Simulation summary

- W2Ta3 (R-3m): DFT-LDA volume of the unit cell (hexagonal axes) 245.2 Å³, number of formula units Z 3, volume per atom 16.35 Å³
- T′-La2PdO4 (I4/mmm): DFT (PBEsol) unit cell volume 202.5 Å³, number of formula units Z 2
- Sn3Lu4GeO14 (R-3m): DFT (r2SCAN) volume of the conventional unit cell (hexagonal axes) 796.7 Å³, number of formula units Z 3
- GaAgScY (F-43m): DFT (r2SCAN) unit cell volume (Z = 4) 343.2 Å³